DFT results

Formula, Symmetry, Method, Total magnetic moment per formula unit [μB]
Na2PbTcF8, P2/m, r2SCAN, 0.00
LaMn2O6, No. 162, HSE06, 5.00
CrRu, No. 51, r2SCAN, 0.00
CsPaO3, No. 221, r²SCAN+rVV10, 0.00